First-principles data

* 27H-silicon carbide: r²SCAN (remark: signs depend on the cell's orientation) electronic contribution to the Pockels coefficient r$_{51}$ 0.52 pm/V, electronic contribution to the Pockels coefficient r$_{13}$ 0.54 pm/V, electronic contribution to the Pockels coefficient r$_{33}$ -0.89 pm/V, electronic contribution to the Pockels coefficient r$_{22}$ 0.08 pm/V
* MgHfIrAl (F$\bar{4}$3m, No. 216): r²SCAN (remark: signs depend on the cell's orientation) electronic contribution to the Pockels coefficient r$_{41}$ 0.25 pm/V
* Sr$_{2}$B$_{2}$S$_{5}$ (P1, No. 1): r²SCAN and r²SCAN+rVV10 (remark: signs depend on the cell's orientation) electronic contribution to the Pockels coefficient r$_{53}$ -1.63 pm/V, electronic contribution to the Pockels coefficient r$_{31}$ -1.60 pm/V, electronic contribution to the Pockels coefficient r$_{32}$ -1.39 pm/V, electronic contribution to the Pockels coefficient r$_{13}$ 0.00 pm/V, electronic contribution to the Pockels coefficient r$_{43}$ -1.47 pm/V, electronic contribution to the Pockels coefficient r$_{21}$ 0.78 pm/V
* minyulite (KAl$_{2}$(PO$_{4}$)$_{2}$F·4H$_{2}$O): r²SCAN and r²SCAN+rVV10 (remark: signs depend on the cell's orientation) electronic contribution to the Pockels coefficient r$_{42}$ -0.37 pm/V, electronic contribution to the Pockels coefficient r$_{51}$ -0.28 pm/V, electronic contribution to the Pockels coefficient r$_{13}$ -0.27 pm/V, electronic contribution to the Pockels coefficient r$_{23}$ -0.37 pm/V, electronic contribution to the Pockels coefficient r$_{33}$ 0.08 pm/V
* alpha-LiSiON: r²SCAN (remark: signs depend on the cell's orientation) electronic contribution to the Pockels coefficient r$_{33}$ -0.11 pm/V, electronic contribution to the Pockels coefficient r$_{51}$ -0.09 pm/V, electronic contribution to the Pockels coefficient r$_{42}$ -0.11 pm/V, electronic contribution to the Pockels coefficient r$_{13}$ -0.09 pm/V, electronic contribution to the Pockels coefficient r$_{23}$ -0.13 pm/V
* half-Heusler lithium zinc arsenide: r²SCAN (remark: signs depend on the cell's orientation) electronic contribution to the Pockels coefficient r$_{41}$ 4.24 pm/V
* Y$_{4}$AgBiS$_{8}$ (R3m, No. 160): r²SCAN and r²SCAN+rVV10 (remark: signs depend on the cell's orientation) electronic contribution to the Pockels coefficient r$_{33}$ -0.34 pm/V, electronic contribution to the Pockels coefficient r$_{13}$ 0.42 pm/V, electronic contribution to the Pockels coefficient r$_{51}$ 0.40 pm/V, electronic contribution to the Pockels coefficient r$_{22}$ -1.06 pm/V